At the PBE0+SOC level, Ca2ThS4 (space group No. 65) shows a calculated E_g (direct) of 4.170 eV.
At the r2SCAN meta-GGA level, L12 Zr3In shows a volumetric mass density of 7.24 g/cm3, an energy relative to competing phases of -42 meV per atom, a crystal binding energy relative to isolated atoms of 5.16 eV per atom and a DOS at the Fermi level of 0.70 per eV per atom.